Calculated properties

Ta4ZrNb (space group P2/m) by DFT (PBEsol) → cell volume (Z = 1) 109.6 Å³
orthorhombic Cu₃Au₅In (space group Imm2, No. 44) by SOGGA → cell volume 277.8 Å³, number of atoms in the cell 18
orthorhombic BiNS₂F₆ (space group Cmmm, No. 65) by rev-vdW-DF2 (remark: doubtful: two programs disagree under rev-vdW-DF2) → cell volume (20 atoms) 346.2 Å³
orthorhombic SnGe₂O₆ (space group C222, No. 21) by DFT (PBEsol) → cell volume 329.6 Å³, number of formula units Z 2